First-principles data

| formula | space group | theory | result |
|---|---|---|---|
| L12 ZrRh3 | - | r²SCAN | conventional cell volume 60.72 Å³; number of atoms in the cell 4 |
| ordered In0.5Ga0.5N | P-4m2 | GGA-PBEsol | volume of the conventional unit cell (4 atoms) 53.35 Å³ |
| Ti3Rh6Al | P21/m | r²SCAN | unit cell volume (20 atoms) 284.2 Å³; volume per atom 14.21 Å³ |
| La3AgSiSe7 | P6_3 | r²SCAN+rVV10 | conventional cell volume 617.0 Å³; number of formula units Z 2 |
| β-lanthanum metal | - | MACE-MPA-0 (machine-learned potential) | volume of the conventional unit cell 147.2 Å³; number of atoms in the cell 4 |
| CoAu2Ni2 | I4mm | r²SCAN | unit cell volume (Z = 2) 134.4 Å³ |
| K2RaSnPo4 | I-42m | r²SCAN+rVV10 | cell volume 640.8 Å³; number of formula units Z 2; volume per atom 40.05 Å³ |
| Ta2S3 | P-31m | r²SCAN+rVV10 | volume of the conventional unit cell 350.0 Å³; number of formula units Z 4; volume per atom 17.50 Å³ |
| C7H5Br2NO2 | P-1 | HSE06+D3(BJ) | cell volume V 417.0 Å³; number of atoms in the cell 34 |
| WMoO6 | P21 | GGA-PBEsol | cell volume V 220.2 Å³; number of formula units Z 2 |
| LuBiO4 | C2/c | GGA-PBEsol | cell volume V (Z = 4) 302.9 Å³; volume per atom 12.62 Å³ |
| CuBe2GaS4 | I-42m | r²SCAN | conventional cell volume 262.9 Å³; number of formula units Z 2 |